Simulation summary

CsRbK4Br6 (C2/m) / r2SCAN meta-GGA / volume 39.0 Å³ per atom
thorium gold silicide ThAu2Si2 (I4/mmm) / r2SCAN meta-GGA / formation energy -0.57 eV per atom